First-principles data

| formula | symmetry | functional | remark | result |
|---|---|---|---|---|
| Ba8Bi4O17 | P1 | HSE06+SOC | - | undoped Seebeck coefficient at 900 K in the density-of-states scattering model 71 uV/K |
| InP3 | R-3m | r²SCAN+SOC | The undoped crystal's own electrons and holes change the coefficient by 10 μV/K or more up to 10²¹ per cm³ at 300 K, up to 10²¹ at 600 K and up to 10²¹ at 900 K, and the second set's often at heavier doping and lower temperature too. Those values hang on the overlap, and on giving electrons and holes the same relaxation time. r2SCAN can close a real gap. HSE06 gives these bands no gap | undoped Seebeck coefficient at 300 K in the density-of-states scattering model -37 uV/K; undoped Seebeck coefficient at 600 K in the density-of-states scattering model -62 uV/K; undoped Seebeck coefficient at 900 K in the density-of-states scattering model -77 uV/K |
| tetragonal ordered In0.5Al0.5Sb | No. 122 | HSE06+SOC | - | undoped Seebeck coefficient at 600 K in the density-of-states scattering model -904 uV/K; undoped Seebeck coefficient at 900 K in the density-of-states scattering model -544 uV/K |
| BaSrMgAs2 | Cmc21 | HSE06+SOC | - | undoped Seebeck coefficient at 900 K in the density-of-states scattering model -641 uV/K |
| triclinic CdSnGeAsP | No. 1 | r²SCAN+SOC | The undoped crystal's own electrons and holes change the coefficient by 10 μV/K or more up to 10²⁰ per cm³ at 300 K, up to 10²⁰ at 600 K and up to 10²⁰ at 900 K, and the second set's often at heavier doping and lower temperature too. Those values, of which some even have their sign reversed, hang on the overlap, and on giving electrons and holes the same relaxation time. r2SCAN can close a real gap. HSE06 gives these bands a gap of 0.04 eV | undoped Seebeck coefficient at 300 K in the density-of-states scattering model -16 uV/K; undoped Seebeck coefficient at 600 K in the density-of-states scattering model -13 uV/K; undoped Seebeck coefficient at 900 K in the density-of-states scattering model -10 uV/K |
| tetragonal Bi2PdO4 | No. 130 | HSE06+SOC | - | undoped Seebeck coefficient at 900 K in the density-of-states scattering model -411 uV/K |
| orthorhombic CaMgGe | No. 62 | HSE06+SOC | - | undoped Seebeck coefficient at 300 K in the density-of-states scattering model 406 uV/K; undoped Seebeck coefficient at 600 K in the density-of-states scattering model 196 uV/K; undoped Seebeck coefficient at 900 K in the density-of-states scattering model 125 uV/K |
| monoclinic Ca2W3O8 | No. 8 | r²SCAN+U+SOC | - | undoped Seebeck coefficient at 900 K in the density-of-states scattering model 250 uV/K |
| tetragonal BeCdSn2As4 | No. 121 | HSE06+SOC | - | undoped Seebeck coefficient at 300 K in the density-of-states scattering model -654 uV/K; undoped Seebeck coefficient at 600 K in the density-of-states scattering model -488 uV/K; undoped Seebeck coefficient at 900 K in the density-of-states scattering model -363 uV/K |
| tetragonal Hf2ZrPt4Sb4 | No. 121 | HSE06+SOC | - | undoped Seebeck coefficient at 900 K in the density-of-states scattering model -64 uV/K |
| monoclinic strontium triarsenide | No. 12 | r²SCAN+SOC | The undoped crystal's own electrons and holes change the coefficient by 10 μV/K or more up to 10²⁰ per cm³ at 300 K, up to 10²⁰ at 600 K and up to 10²⁰ at 900 K, and the second set's often at heavier doping and lower temperature too. Those values, of which some even have their sign reversed, hang on the overlap, and on giving electrons and holes the same relaxation time. r2SCAN can close a real gap | undoped Seebeck coefficient at 300 K in the density-of-states scattering model 7 uV/K; undoped Seebeck coefficient at 600 K in the density-of-states scattering model 13 uV/K; undoped Seebeck coefficient at 900 K in the density-of-states scattering model 19 uV/K |
| monoclinic InGa2N3 | No. 9 | r²SCAN+SOC | The undoped crystal's own electrons and holes change the coefficient by 10 μV/K or more up to 10¹⁸ per cm³ at 900 K, and the second set's often at heavier doping and lower temperature too. Those values hang on the gap, and on giving electrons and holes the same relaxation time. r2SCAN usually makes a gap too narrow. HSE06 gives these bands a gap of 1.92 eV | undoped Seebeck coefficient at 900 K in the density-of-states scattering model -597 uV/K |
| orthorhombic K2SrCdSb2 | No. 26 | HSE06+SOC | - | undoped Seebeck coefficient at 600 K in the density-of-states scattering model -608 uV/K; undoped Seebeck coefficient at 900 K in the density-of-states scattering model -414 uV/K |
| monoclinic ordered Bi2Te2.5S0.5 | No. 8 | r²SCAN+SOC | The undoped crystal's own electrons and holes change the coefficient by 10 μV/K or more up to 10¹⁹ per cm³ at 300 K, up to 10²⁰ at 600 K and up to 10²⁰ at 900 K, and the second set's often at heavier doping and lower temperature too. Those values, of which some even have their sign reversed, hang on the gap, and on giving electrons and holes the same relaxation time. r2SCAN usually makes a gap too narrow. HSE06 gives these bands a gap of 0.04 eV | undoped Seebeck coefficient at 300 K in the density-of-states scattering model -84 uV/K; undoped Seebeck coefficient at 600 K in the density-of-states scattering model -73 uV/K; undoped Seebeck coefficient at 900 K in the density-of-states scattering model -69 uV/K |
| tetragonal Ti2GeO6 | No. 136 | r²SCAN+SOC | - | undoped Seebeck coefficient at 900 K in the density-of-states scattering model -85 uV/K |
| orthorhombic CuScZrS4 | No. 74 | r²SCAN+SOC | The undoped crystal's own electrons and holes change the coefficient by 10 μV/K or more up to 10¹⁹ per cm³ at 300 K, up to 10²⁰ at 600 K and up to 10²⁰ at 900 K, and the second set's often at heavier doping and lower temperature too. Those values, of which some even have their sign reversed, hang on the gap, and on giving electrons and holes the same relaxation time. r2SCAN usually makes a gap too narrow. HSE06 gives these bands a gap of 0.74 eV | undoped Seebeck coefficient at 300 K in the density-of-states scattering model -156 uV/K; undoped Seebeck coefficient at 600 K in the density-of-states scattering model -102 uV/K; undoped Seebeck coefficient at 900 K in the density-of-states scattering model -82 uV/K |
| zinc blende ZnSe | No. 216 | r²SCAN+SOC | - | undoped Seebeck coefficient at 900 K in the density-of-states scattering model -966 uV/K |
| monoclinic Ag2Ga2Se3S | No. 5 | HSE06+SOC | - | undoped Seebeck coefficient at 900 K in the density-of-states scattering model -894 uV/K |
| monoclinic AgGeSiP3 | No. 8 | HSE06+SOC | - | undoped Seebeck coefficient at 300 K in the density-of-states scattering model -298 uV/K; undoped Seebeck coefficient at 600 K in the density-of-states scattering model -94 uV/K; undoped Seebeck coefficient at 900 K in the density-of-states scattering model -33 uV/K |
| orthorhombic ZnPt3O6 | No. 65 | r²SCAN+SOC | The undoped crystal's own electrons and holes change the coefficient by 10 μV/K or more up to 10¹⁹ per cm³ at 600 K and up to 10²⁰ at 900 K, and the second set's often at heavier doping and lower temperature too. Those values hang on the gap, and on giving electrons and holes the same relaxation time. r2SCAN usually makes a gap too narrow. HSE06 gives these bands a gap of 1.12 eV | undoped Seebeck coefficient at 300 K in the density-of-states scattering model 171 uV/K; undoped Seebeck coefficient at 600 K in the density-of-states scattering model 444 uV/K; undoped Seebeck coefficient at 900 K in the density-of-states scattering model 367 uV/K |
| monoclinic BiTe2 | No. 12 | r²SCAN+SOC | The undoped crystal's own electrons and holes change the coefficient by 10 μV/K or more up to 10¹⁹ per cm³ at 300 K, up to 10¹⁹ at 600 K and up to 10²⁰ at 900 K, and the second set's often at heavier doping and lower temperature too. Those values hang on the gap, and on giving electrons and holes the same relaxation time. r2SCAN usually makes a gap too narrow. HSE06 gives these bands a gap of 0.15 eV | undoped Seebeck coefficient at 300 K in the density-of-states scattering model -90 uV/K; undoped Seebeck coefficient at 600 K in the density-of-states scattering model -53 uV/K; undoped Seebeck coefficient at 900 K in the density-of-states scattering model -33 uV/K |
| monoclinic AsSeS | No. 12 | r²SCAN+SOC | The undoped crystal's own electrons and holes change the coefficient by 10 μV/K or more up to 10¹⁹ per cm³ at 600 K and up to 10²⁰ at 900 K, and the second set's often at heavier doping and lower temperature too. Those values, of which some even have their sign reversed, hang on the gap, and on giving electrons and holes the same relaxation time. r2SCAN usually makes a gap too narrow. HSE06 gives these bands a gap of 0.69 eV | undoped Seebeck coefficient at 300 K in the density-of-states scattering model -527 uV/K; undoped Seebeck coefficient at 600 K in the density-of-states scattering model -298 uV/K; undoped Seebeck coefficient at 900 K in the density-of-states scattering model -218 uV/K |
| PtGeSe | Pca21 | HSE06+SOC | - | undoped Seebeck coefficient at 600 K in the density-of-states scattering model -587 uV/K; undoped Seebeck coefficient at 900 K in the density-of-states scattering model -415 uV/K |
| orthorhombic AgHg2BS4 | No. 31 | r²SCAN+SOC | The undoped crystal's own electrons and holes change the coefficient by 10 μV/K or more up to 10¹⁸ per cm³ at 900 K, and the second set's often at heavier doping and lower temperature too. Those values hang on the gap, and on giving electrons and holes the same relaxation time. r2SCAN usually makes a gap too narrow. HSE06 gives these bands a gap of 1.63 eV | undoped Seebeck coefficient at 600 K in the density-of-states scattering model -791 uV/K; undoped Seebeck coefficient at 900 K in the density-of-states scattering model -509 uV/K |
| trigonal CaMg2As2 | No. 164 | HSE06+SOC | - | undoped Seebeck coefficient at 900 K in the density-of-states scattering model 316 uV/K |
| monoclinic Ag2HgGeSeS3 | No. 8 | HSE06+SOC | - | undoped Seebeck coefficient at 600 K in the density-of-states scattering model -847 uV/K; undoped Seebeck coefficient at 900 K in the density-of-states scattering model -547 uV/K |
| tetragonal Hf2Pt2AlSb | No. 122 | HSE06+SOC | - | undoped Seebeck coefficient at 600 K in the density-of-states scattering model -565 uV/K; undoped Seebeck coefficient at 900 K in the density-of-states scattering model -356 uV/K |
| monoclinic K2TiS3 | No. 15 | r²SCAN+SOC | - | undoped Seebeck coefficient at 900 K in the density-of-states scattering model 70 uV/K |
| Ag3SnP7 | P21/m | HSE06+SOC | - | undoped Seebeck coefficient at 600 K in the density-of-states scattering model -430 uV/K; undoped Seebeck coefficient at 900 K in the density-of-states scattering model -260 uV/K |
| tetragonal Nb3Ru5B2 | No. 127 | r²SCAN+SOC | The undoped crystal's own electrons and holes change the coefficient by 10 μV/K or more up to 10²¹ per cm³ at 300 K, up to 10²¹ at 600 K and up to 10²¹ at 900 K, and the second set's often at heavier doping and lower temperature too. Those values hang on the overlap, and on giving electrons and holes the same relaxation time. r2SCAN can close a real gap | undoped Seebeck coefficient at 300 K in the density-of-states scattering model -15 uV/K; undoped Seebeck coefficient at 600 K in the density-of-states scattering model -22 uV/K; undoped Seebeck coefficient at 900 K in the density-of-states scattering model -19 uV/K |
| rhombohedral germanium(II) selenide | No. 166 | HSE06+SOC | - | undoped Seebeck coefficient at 300 K in the density-of-states scattering model 35 uV/K; undoped Seebeck coefficient at 600 K in the density-of-states scattering model 81 uV/K; undoped Seebeck coefficient at 900 K in the density-of-states scattering model 82 uV/K |
| rhombohedral ordered CdTe0.25S0.75 | No. 160 | r²SCAN+SOC | The undoped crystal's own electrons and holes change the coefficient by 10 μV/K or more up to 10¹⁹ per cm³ at 300 K, up to 10¹⁹ at 600 K and up to 10²⁰ at 900 K, and the second set's often at heavier doping and lower temperature too. Those values, of which some even have their sign reversed, hang on the gap, and on giving electrons and holes the same relaxation time. r2SCAN usually makes a gap too narrow. HSE06 gives these bands a gap of 0.37 eV | undoped Seebeck coefficient at 300 K in the density-of-states scattering model -82 uV/K; undoped Seebeck coefficient at 600 K in the density-of-states scattering model -86 uV/K; undoped Seebeck coefficient at 900 K in the density-of-states scattering model -86 uV/K |